Computed values

crystal; space group; case; theory; remark; result
YCuAl; C2/m; -; vdW-DF2; -; density of states within about 0.2 eV of the Fermi level 0.643 states/eV per atom
ScHfFe2; P4/mmm; -; DFT-r2SCAN; -; states at the Fermi level 0.76 per eV per atom
K4NiF6; R-3c; -; r²SCAN+U shifted to the HSE06 gap; -; "onset of direct absorption at 1 per μm 7.82 eV; calculated onset above band gap 1.30 eV; onset of direct absorption at 10 per μm 7.88 eV; direct absorption at 589 nm 0.00 per μm; efficiency of an ideal solar cell 0.5 μm thick by direct absorption 0.0 %"
ordered Si0.5Ge0.5; R3m; neutral Ge-on-Si antisite defect (site 5 of 8), 48-atom host supercell, Si-rich regime; DFT-PBEsol; -; formation energy 0.0 eV
AgInTe2; I-42d; -; HSE06 + SOC; -; "undoped conductivity over relaxation time (a, 600 K) 0.0012 ×10¹⁸ per Ω m s; undoped conductivity over relaxation time (a, 900 K) 0.029 ×10¹⁸ per Ω m s; undoped conductivity over relaxation time (c, 600 K) 0.0013 ×10¹⁸ per Ω m s; undoped conductivity over relaxation time (c, 900 K) 0.029 ×10¹⁸ per Ω m s"
EuPt4Ag; F-43m; -; HISS; not the ground state; "spin polarisation near the Fermi level 15.36 %; largest spin moment on one atom 6.918 μB"
Bi4MnSe7; C2/m; -; r²SCAN+rVV10; -; formation energy -0.5 eV/atom
Mg2ZnIrO6; R3; -; DFT-r2SCAN; -; calculated non-polar reference's band gap 0.41 eV
FePdSb4; P21/c; -; DFT-r2SCAN; doubtful: it includes the strain energy of another functional's geometry; formation energy 0.0 eV/atom
PtPdSi; Pm; Ga dopant on a Pt site (site 1 of 3), site fraction 1/12; OFR2; doubtful: it includes the strain energy of another functional's geometry; substitution energy 2.0 eV
K6CoSe4; P63mc; -; r²SCAN+rVV10 and HSE06; -; "largest shear thickness coupling k2 10.5 %; largest clamped film e31f 0.40 C/m²; largest harvesting figure 2.4 GPa"
Sn2GeSi; Pmm2; -; SevenNet-0 (machine-learned potential); doubtful: it relaxed to a cell whose proportions differ from the given one's by over 8%; lowest optical phonon at the zone centre (negative if imaginary) 69.45 cm⁻¹